DFT-PBEsol run on Ir3Pd [Pm-3m] finished: volume of the unit cell (Z = 1) = 56.62 Å³, volume per atom = 14.16 Å³
vdW-DF2 run on LiMgH3 [R3c] finished: volume of the unit cell (hexagonal axes) = 286.5 Å³, number of atoms in the cell = 30
DFT-PBEsol run on MgZnO2 [C2/m] finished: volume of the unit cell = 229.1 Å³, number of formula units Z = 6
DFT-r2SCAN run on Pb2CuCdO4 [P4/mmm] finished: volume of the unit cell = 131.6 Å³, number of atoms in the cell = 8
DFT-r2SCAN run on Ca3(BO3)As [P6_3/mmc] finished: volume of the unit cell = 269.9 Å³, number of atoms in the cell = 16
DFT (LDA) run on Mg2HgZnTe2Se2 [Pmm2] finished: volume of the unit cell = 222.9 Å³, number of formula units Z = 1
DFT-PBEsol run on Y3S2 [R-3m] finished: volume of the unit cell (hexagonal axes) = 349.0 Å³, number of atoms in the cell = 15
DFT-r2SCAN run on MgSiP2 [Pna2_1] finished: volume of the unit cell (Z = 4) = 335.5 Å³
DFT-PBEsol run on TiSiO4 [Ima2] finished: volume of the unit cell (24 atoms) = 537.2 Å³
r2SCAN+rVV10 run on NiIrGe2 [Pmn2_1] finished: volume of the unit cell (8 atoms) = 115.5 Å³
r2SCAN+D3(BJ) run on Ca2OsO6 [P-3] finished: volume of the unit cell (Z = 1) = 103.5 Å³
DFT-PBEsol run on RuIrCuPt [P4mm] finished: volume of the unit cell (Z = 1) = 54.03 Å³, volume per atom = 13.51 Å³
DFT-r2SCAN run on Ba2WO5 [Pnma] finished: volume of the unit cell (32 atoms) = 491.8 Å³
PET-OMat-S (machine-learned potential) run on Sc5Bi4S [I4/mmm] finished: volume of the unit cell (Z = 2) = 513.6 Å³
DFT-r2SCAN run on Ni7Ga4Si3 [R3] finished: volume of the unit cell (hexagonal axes) = 482.6 Å³, number of atoms in the cell = 42
DFT-PBEsol run on SnSi3C2Ge2 [P3m1] finished: volume of the unit cell (8 atoms) = 125.0 Å³
DFT-PBE run on InBAlN3 [P3m1] finished: volume of the unit cell = 130.1 Å³, number of formula units Z = 2
SCAN+rVV10 run on RbH2I [Pmmn] (remark: doubtful: it relaxed to a cell whose proportions differ from the given one's by over 8%) finished: volume of the unit cell (8 atoms) = 215.0 Å³
DFT-PBEsol run on Zn2EuSb2 [P-3m1] finished: volume of the unit cell (Z = 1) = 126.0 Å³
DFT-PBEsol run on CaFI [P4/nmm] finished: volume of the unit cell = 142.7 Å³, number of atoms in the cell = 6, volume per atom = 23.78 Å³
DFT-PBEsol run on AlB3N2P2 [Amm2] finished: volume of the unit cell = 162.7 Å³, number of atoms in the cell = 16
r2SCAN+rVV10 run on Pb2BrClF2 [P4/nmm] finished: volume of the unit cell (12 atoms) = 251.9 Å³, volume per atom = 20.99 Å³
r2SCAN+rVV10 run on KIn2Bi3 [P-42_1m] finished: volume of the unit cell (Z = 2) = 397.4 Å³
DFT-r2SCAN run on LiZnF3 [R3c] finished: volume of the unit cell (hexagonal axes, Z = 6) = 306.0 Å³